DFT results

r2SCAN+U predicts that CaVP2O7 (space group P-1, triclinic) has a vibrational free energy at 50 K of 91 meV per atom, a vibrational free energy at 100 K of 90 meV per atom, a vibrational free energy at 200 K of 83 meV per atom, a vibrational free energy at 298 K of 70 meV per atom, a vibrational free energy at 600 K of -3 meV per atom and a vibrational free energy at 1000 K of -150 meV per atom.

DFT-r2SCAN gives CuInSiS4 (space group I-4) a vibrational free energy at 50 K of 44 meV per atom, a vibrational free energy at 100 K of 41 meV per atom, a vibrational free energy at 200 K of 25 meV per atom, a vibrational free energy at 298 K of 0.0 meV per atom, a vibrational free energy at 600 K of -118 meV per atom and a vibrational free energy at 1000 K of -331 meV per atom.

DFT-r2SCAN predicts that cubic CdO2 (space group Pa-3) has a vibrational free energy at 50 K of 58 meV per atom, a vibrational free energy at 100 K of 55 meV per atom, a vibrational free energy at 200 K of 43 meV per atom, a vibrational free energy at 298 K of 22 meV per atom, a vibrational free energy at 600 K of -80 meV per atom and a vibrational free energy at 1000 K of -270 meV per atom.

r2SCAN+rVV10 predicts that BiAlBr6 (space group P-1, triclinic) has a vibrational free energy at 50 K of 22 meV per atom, a vibrational free energy at 100 K of 13 meV per atom, a vibrational free energy at 200 K of -18 meV per atom, a vibrational free energy at 298 K of -59 meV per atom, a vibrational free energy at 600 K of -231 meV per atom and a vibrational free energy at 1000 K of -519 meV per atom.

DFT-r2SCAN predicts that Zn5Se4S (space group P3m1) has a vibrational free energy at 50 K of 30 meV per atom, a vibrational free energy at 100 K of 25 meV per atom, a vibrational free energy at 200 K of 5 meV per atom, a vibrational free energy at 298 K of -26 meV per atom, a vibrational free energy at 600 K of -165 meV per atom and a vibrational free energy at 1000 K of -408 meV per atom.

DFT-r2SCAN predicts that NbSb3O8 (space group Pc) has a vibrational free energy at 50 K of 66 meV per atom, a vibrational free energy at 100 K of 64 meV per atom, a vibrational free energy at 200 K of 54 meV per atom, a vibrational free energy at 298 K of 37 meV per atom, a vibrational free energy at 600 K of -52 meV per atom and a vibrational free energy at 1000 K of -226 meV per atom.

DFT-r2SCAN gives Ca2RhNbO6 (space group P2_1/c, monoclinic) a vibrational free energy at 50 K of 65 meV per atom, a vibrational free energy at 100 K of 64 meV per atom, a vibrational free energy at 200 K of 56 meV per atom, a vibrational free energy at 298 K of 40 meV per atom, a vibrational free energy at 600 K of -44 meV per atom and a vibrational free energy at 1000 K of -212 meV per atom.

DFT-r2SCAN gives Cu3Mg2SbO6 (space group R-3c, rhombohedral) a vibrational free energy at 50 K of 67 meV per atom, a vibrational free energy at 100 K of 65 meV per atom, a vibrational free energy at 200 K of 55 meV per atom, a vibrational free energy at 298 K of 38 meV per atom, a vibrational free energy at 600 K of -50 meV per atom and a vibrational free energy at 1000 K of -222 meV per atom.

r2SCAN+rVV10 gives chalcopyrite ZnSnAs2 (space group I-42d, tetragonal) a vibrational free energy at 50 K of 29 meV per atom, a vibrational free energy at 100 K of 24 meV per atom, a vibrational free energy at 200 K of 3 meV per atom, a vibrational free energy at 298 K of -29 meV per atom, a vibrational free energy at 600 K of -171 meV per atom and a vibrational free energy at 1000 K of -418 meV per atom.

r2SCAN+rVV10 gives CuIn5Te8 (space group P-42m) a vibrational free energy at 50 K of 18 meV per atom, a vibrational free energy at 100 K of 10 meV per atom, a vibrational free energy at 200 K of -20 meV per atom, a vibrational free energy at 298 K of -62 meV per atom, a vibrational free energy at 600 K of -235 meV per atom and a vibrational free energy at 1000 K of -525 meV per atom.

DFT-r2SCAN gives Ag2MgSiS4 (space group I-42m) a vibrational free energy at 50 K of 40 meV per atom, a vibrational free energy at 100 K of 36 meV per atom, a vibrational free energy at 200 K of 17 meV per atom, a vibrational free energy at 298 K of -12 meV per atom, a vibrational free energy at 600 K of -141 meV per atom and a vibrational free energy at 1000 K of -369 meV per atom.

r2SCAN+rVV10 gives PO2F (space group P2_12_12_1, orthorhombic) a vibrational free energy at 50 K of 97 meV per atom, a vibrational free energy at 100 K of 95 meV per atom, a vibrational free energy at 200 K of 85 meV per atom, a vibrational free energy at 298 K of 69 meV per atom and a vibrational free energy at 1000 K of -164 meV per atom.

DFT-r2SCAN predicts that fcc Ir (space group Fm-3m, cubic) has a vibrational free energy at 50 K of 27 meV per atom, a vibrational free energy at 100 K of 23 meV per atom, a vibrational free energy at 200 K of 4 meV per atom, a vibrational free energy at 298 K of -27 meV per atom, a vibrational free energy at 600 K of -166 meV per atom and a vibrational free energy at 1000 K of -410 meV per atom.

DFT-r2SCAN predicts that hexagonal NiTe has a vibrational free energy at 50 K of 22 meV per atom, a vibrational free energy at 100 K of 17 meV per atom, a vibrational free energy at 200 K of -7 meV per atom, a vibrational free energy at 298 K of -43 meV per atom, a vibrational free energy at 600 K of -197 meV per atom and a vibrational free energy at 1000 K of -462 meV per atom.

DFT-r2SCAN gives Ge2ON2 (space group Imm2, orthorhombic) a vibrational free energy at 50 K of 86 meV per atom, a vibrational free energy at 100 K of 85 meV per atom, a vibrational free energy at 200 K of 78 meV per atom, a vibrational free energy at 298 K of 65 meV per atom, a vibrational free energy at 600 K of -8 meV per atom and a vibrational free energy at 1000 K of -156 meV per atom.

r2SCAN+rVV10 predicts that LiTi3S6 (space group P-3m1) has a vibrational free energy at 50 K of 45 meV per atom, a vibrational free energy at 100 K of 43 meV per atom, a vibrational free energy at 200 K of 31 meV per atom, a vibrational free energy at 298 K of 10 meV per atom, a vibrational free energy at 600 K of -95 meV per atom and a vibrational free energy at 1000 K of -294 meV per atom.

r2SCAN+rVV10 gives BiAsO3 (space group P2_1/c, monoclinic) a vibrational free energy at 50 K of 58 meV per atom, a vibrational free energy at 100 K of 55 meV per atom, a vibrational free energy at 200 K of 41 meV per atom, a vibrational free energy at 298 K of 19 meV per atom, a vibrational free energy at 600 K of -86 meV per atom and a vibrational free energy at 1000 K of -282 meV per atom.

r2SCAN+rVV10 gives Ca3BiTe (space group Cmce, orthorhombic) a vibrational free energy at 50 K of 22 meV per atom, a vibrational free energy at 100 K of 16 meV per atom, a vibrational free energy at 200 K of -10 meV per atom, a vibrational free energy at 298 K of -48 meV per atom, a vibrational free energy at 600 K of -207 meV per atom and a vibrational free energy at 1000 K of -478 meV per atom.

DFT-r2SCAN predicts that AgTaF6 (space group P-31c) has a vibrational free energy at 50 K of 45 meV per atom, a vibrational free energy at 100 K of 40 meV per atom, a vibrational free energy at 200 K of 18 meV per atom, a vibrational free energy at 298 K of -12 meV per atom, a vibrational free energy at 600 K of -144 meV per atom and a vibrational free energy at 1000 K of -376 meV per atom.

DFT-r2SCAN predicts that CaZn13 (space group Fm-3c, cubic) has a vibrational free energy at 50 K of 26 meV per atom, a vibrational free energy at 100 K of 21 meV per atom, a vibrational free energy at 200 K of 0.0 meV per atom, a vibrational free energy at 298 K of -33 meV per atom, a vibrational free energy at 600 K of -178 meV per atom and a vibrational free energy at 1000 K of -429 meV per atom.